Computed values

At the BLYP level, Al3F14Na5 in P4/mnc shows a volume of the unit cell of 548.7 Å³, a number of formula units Z of 2 and a volume per atom of 12.47 Å³. At the MS2 level, Al3C5Zr3 in P6_3/mmc shows a volume of the unit cell of 266.5 Å³, a number of atoms in the cell of 22 and a volume per atom of 12.11 Å³. At the r2SCAN+U level, Cl6Sr2V in P2_1/c shows a volume of the unit cell (Z = 2) of 457.2 Å³. According to PBE+D3(BJ), PtS4Ti in P3m1 has a volume of the unit cell of 112.8 Å³ and a number of formula units Z of 1. At the PET-OMat-S (machine-learned potential) level, LuScSb in I4/mmm shows a volume of the unit cell (12 atoms) of 297.5 Å³. According to r2SCAN+rVV10, CoPd2Sc4Zn in R-3m has a volume of the unit cell (hexagonal axes, Z = 3) of 411.1 Å³. At the SevenNet-0 (machine-learned potential) level, Co4ErMn in F-43m shows a volume of the unit cell of 324.8 Å³ and a number of formula units Z of 4. At the PET-OMat-S (machine-learned potential) level, GaAlNSb in Pmm2 shows a volume of the unit cell (Z = 1) of 75.93 Å³.